Ti5NiSb3 (P63/mcm, hexagonal) | r²SCAN | compression modulus: 129 GPa